First-principles data

Task: estimate the PBEsol result for Rh₄CoAl₅ in #123.
Answer: formation energy -0.99 eV/atom